Computed values

CuCd2F5 in Cmcm by r2SCAN0 → total magnetic moment per formula unit 0.00 μB
orthorhombic VInO4 by r2SCAN+rVV10 → total spin moment 0.00 μB/formula unit
orthorhombic Ti3B2O in Cmmm by GGA-PBE → total magnetic moment 0.00 μB/formula unit
hexagonal Ta9Co2Se6 in P-62m by r²SCAN → magnetic moment 0.00 μB/formula unit